Computed values

trigonal LaCrSeO₆ (P3̄1c) by r2SCAN+U => total spin moment per formula unit 0.00 μB
orthorhombic GdZn₂ (Imma) by r2SCAN meta-GGA => magnetic moment 7.8 μB/formula unit
Sr2CaNbO6 (P21/c) by r2SCAN meta-GGA => magnetic moment 1.0 μB per formula unit
Mn2Co3Tl (Cmmm) by BEEF-vdW (remark: another spin order may be lower) => total magnetic moment 9.34 μB per formula unit
In2Te3 (Cc) by HSEsol => net moment 0.00 μB per formula unit
tetragonal DyRhH₂ (P4/mmm) by r2SCAN meta-GGA (remark: 4f moments left out) => total magnetic moment 0.00 μB/formula unit
hexagonal CoAg (P6̄m2) by WC (remark: another spin order may be lower) => total magnetic moment per formula unit 1.69 μB
Ni5Cu3 (Cmmm) by r2SCAN meta-GGA => magnetic moment 2.66 μB/formula unit
Ca2Fe3IrSi4 (P1) by r2SCAN meta-GGA => net moment 0.00 μB/formula unit
trigonal RbInPaCl₆ (P3̄1c) by r2SCAN+rVV10 => total magnetic moment 1.00 μB per formula unit
Li3FeO4 (P2/c) by r2SCAN+U => total magnetic moment 0.00 μB/formula unit
orthorhombic SmNi₄Sb (Cmmm) by DFT (PBEsol) (remark: 4f moments left out) => magnetic moment 0.00 μB per formula unit
monoclinic BaHgBO₃ (C2/m) by r2SCAN meta-GGA => net magnetic moment per formula unit 0.00 μB
hexagonal Gd₃CuGeS₇ (P6₃) by r2SCAN meta-GGA => net magnetic moment 7.00 μB per formula unit
infinite-layer CaFeO₂ (P4/mmm) by DFT (PBEsol) (remark: other calculations of this phase find no net moment) => magnetic moment per formula unit 3.09 μB
cubic MgHg₃Te₄ (P4̄3m) by HSEsol => magnetic moment 0.00 μB/formula unit
tetragonal CaIn₂Bi (P4/nmm) by r2SCAN+rVV10 => magnetic moment per formula unit 0.00 μB
Sr3Ca2O5 (Cmmm) by r2SCAN meta-GGA => total spin moment 0.00 μB/formula unit
MgAlSnN3 (Cc) by HSE06 hybrid DFT => net magnetic moment 0.00 μB per formula unit
monoclinic CuSn(PO₄)₂ (P2₁/m) by r2SCAN meta-GGA => total magnetic moment 0.00 μB/formula unit
rorisite (calcium fluorochloride) (P4/nmm) by r2SCAN meta-GGA => total magnetic moment per formula unit 0.00 μB
hexagonal Ni₅P₂ (P6₃cm) by r2SCAN meta-GGA => magnetic moment per formula unit 0.00 μB
Mn2Fe3Pd7 (Fmmm) by r2SCAN meta-GGA (remark: not the ground state) => net magnetic moment per formula unit 20.65 μB
SrPd3 (Pm-3m) by r2SCAN meta-GGA => net magnetic moment 0.00 μB per formula unit